First-principles data

At the SevenNet-0 (machine-learned potential) level, Cu3Au-type VPt3 shows a conventional cell volume of 60.40 Å³ and a number of formula units Z of 1.
At the rigid-ion Morse (force field) level, ScZnAlO4 (R3m) shows a conventional cell volume (hexagonal axes, Z = 3) of 242.8 Å³ and a volume per atom of 11.56 Å³.